## α-anhydrous magnesium chloride
rev-vdW-DF2 results
unit cell volume (hexagonal axes): 201.4 Å³
number of formula units Z: 3

## BaHo2PdO5 [P4/mbm]
r2SCAN meta-GGA results
conventional cell volume (Z = 2): 246.2 Å³

## Ti₂Ni₂Si [Immm, No. 71]
r2SCAN meta-GGA results
cell volume (10 atoms): 134.0 Å³
volume per atom: 13.40 Å³

## CsCl-type TiFe
r²SCAN+D3 results
volume of the conventional unit cell: 24.96 Å³
number of formula units Z: 1

## CaNbVO₆ [P1, No. 1]
r²SCAN+rVV10 results
unit cell volume (9 atoms): 115.3 Å³

## Cs₃TaO₈ [I4̄2m, No. 121]
PET-OMAD-S (machine-learned potential) results
volume of the conventional unit cell: 442.7 Å³
number of atoms in the cell: 24
volume per atom: 18.45 Å³

## Mg₃LaY₂Ag₃ [Amm2, No. 38]
PET-OMat-S (machine-learned potential) results
volume of the conventional unit cell: 442.8 Å³
number of formula units Z: 2
volume per atom: 24.60 Å³

## In₃AlP₃As [Pmmm, No. 47]
PET-MAD-S 1.6 (machine-learned potential) results
conventional cell volume: 161.4 Å³
number of atoms in the cell: 8

## MnO [R-3m]
SevenNet-0 (machine-learned potential) results
remark: doubtful
cell volume (hexagonal axes, 6 atoms): 68.60 Å³

## rhombohedral indium(II) selenide
r²SCAN+rVV10 results
volume of the unit cell (hexagonal axes): 353.2 Å³
number of atoms in the cell: 12

## Hf₃Zr₂CN₄ [I4mm, No. 107]
DFT (PBEsol) results
unit cell volume (Z = 2): 235.0 Å³

## SrSc₂Hf₂Sb₂S [I4/mmm, No. 139]
r2SCAN meta-GGA results
unit cell volume (16 atoms): 381.1 Å³

## CuSnSeS2 [C2/m]
r²SCAN+rVV10 results
unit cell volume (Z = 4): 460.2 Å³

## CuMgInF₆ [P4₂nm, No. 102]
r2SCAN meta-GGA results
unit cell volume (18 atoms): 228.2 Å³

## InGaSb₂O₈ [P1̄, No. 2]
r2SCAN meta-GGA results
unit cell volume: 138.3 Å³
number of atoms in the cell: 12

## Al2GeSiO7 [Cm]
SevenNet-0+D3(BJ) (machine-learned potential) results
volume of the unit cell (22 atoms): 232.6 Å³
volume per atom: 10.57 Å³

## W₇Mo [C2/m, No. 12]
GFN1-xTB (tight binding) results
cell volume: 275.3 Å³
number of atoms in the cell: 16

## SrLa2HfO6 [R-3]
r2SCAN meta-GGA results
unit cell volume (hexagonal axes): 475.7 Å³
number of atoms in the cell: 30

## potassium hexafluoroplatinate [P3̄m1, No. 164]
PET-MAD-S 1.6 (machine-learned potential) results
cell volume: 131.5 Å³
number of formula units Z: 1

## Ca2HFBrCl [I212121]
optB88-vdW results
conventional cell volume (24 atoms): 442.1 Å³

## LuCoSi [P4/nmm, No. 129]
r2SCAN meta-GGA results
volume of the conventional unit cell (6 atoms): 97.38 Å³

## LiBa₄CaSi₈B₄O₂₈ [Cm, No. 8]
PBE0 results
unit cell volume: 1230 Å³
number of formula units Z: 2

## Fe3PtNi2 [P4/mmm]
DFT (PBE) results
unit cell volume: 73.78 Å³
number of formula units Z: 1

## ZnIn₄P₄Se [R3m, No. 160]
DFT (PBEsol) results
unit cell volume (hexagonal axes): 746.9 Å³
number of formula units Z: 3